Computed values

- L21 Ni2VAl: DFT-r2SCAN magnetic moment 0.00 μB per formula unit